| Crystal | Symmetry | Case | Functional | Remark | Result |
|---|---|---|---|---|---|
| Co2TaAl | Fm-3m, No. 225 | u: 8.2, j: 0.1, double counting: fixed, bands: pbesol, kelvin: 600 | PBEsol+DMFT at 600 K with U = 8.2 eV, J = 0.1 eV and a fixed double counting | - | magnetic-ion PDOS normalized to the total DOS at the poorer DMFT gap edge (0 when the gap is absent or determined by a wide band) 0.00 % |
| Nd2Fe15Al2 | R-3m, No. 166 | - | r2SCAN+DMFT at 600 K with a fixed double counting | 4f levels left out; 4f moments left out | magnetic-ion PDOS normalized to the total DOS at the poorer DMFT gap edge (0 when the gap is absent or determined by a wide band) 0.00 %; mean long-time local moment on iron in dynamical mean-field theory 1.35 μ_B |